{"compound": "RbLiO", "space_group": "No. 11", "method": "HSE06", "unit-cell volume [Å³]": 108.0, "number of atoms in the cell": 6}
{"compound": "MoReSe₄", "space_group": "No. 187", "method": "rev-vdW-DF2", "unit-cell volume (Z = 1) [Å³]": 121.3, "volume per atom [Å³]": 20.22}
{"compound": "Y₃NiAl₃Ge₂", "space_group": "No. 189", "method": "r²SCAN", "unit-cell volume [Å³]": 173.4, "number of formula units Z": 1}
{"compound": "Pb3Zn2S3Se2", "space_group": "Cm", "method": "r²SCAN", "unit-cell volume [Å³]": 544.2, "number of formula units Z": 2}
{"compound": "matlockite-type BaBrF", "space_group": "P4/nmm", "method": "r²SCAN+rVV10", "unit-cell volume [Å³]": 149.6, "number of formula units Z": 2}
{"compound": "Cd₂SeS", "space_group": "No. 31", "method": "PBEsol", "unit-cell volume [Å³]": 211.7, "number of atoms in the cell": 8, "volume per atom [Å³]": 26.47}
{"compound": "Cd₃ZnO₄", "space_group": "No. 1", "method": "MACE-MPA-0 (machine-learned potential)", "remark": "doubtful: the cells may differ in a second way, such as a distortion that only some of them made, so their differences needn't come from the stated change", "unit-cell volume [Å³]": 210.0, "number of atoms in the cell": 16, "volume per atom [Å³]": 13.13}
{"compound": "cubic GeTiO₃", "method": "r²SCAN", "unit-cell volume [Å³]": 57.41, "number of atoms in the cell": 5}
{"compound": "AuCu3-type ScIn₃", "space_group": "No. 221", "method": "LDA", "unit-cell volume [Å³]": 85.15, "number of atoms in the cell": 4}
{"compound": "La₂MgCoO₆", "space_group": "No. 148", "method": "r²SCAN+U", "unit-cell volume (hexagonal axes, Z = 3) [Å³]": 344.1}
{"compound": "Ti₅WIn₂", "space_group": "No. 139", "method": "r²SCAN", "unit-cell volume [Å³]": 284.3, "number of formula units Z": 2}
{"compound": "CsVOBr₄", "space_group": "No. 5", "method": "r²SCAN+rVV10", "unit-cell volume [Å³]": 418.9, "number of formula units Z": 2}
{"compound": "Ba₂AgIn₂O₆", "space_group": "No. 12", "method": "PBEsol", "unit-cell volume (Z = 2) [Å³]": 433.9, "volume per atom [Å³]": 19.72}
{"compound": "BaSn₂O₃", "space_group": "No. 15", "method": "PBEsol", "unit-cell volume (Z = 4) [Å³]": 486.9, "volume per atom [Å³]": 20.29}
{"compound": "RbAgC₂", "space_group": "No. 131", "method": "HSE06", "unit-cell volume [Å³]": 227.1, "number of atoms in the cell": 8}
{"compound": "SrTi₅O₁₁", "space_group": "No. 14", "method": "r²SCANh", "unit-cell volume [Å³]": 785.4, "number of formula units Z": 4}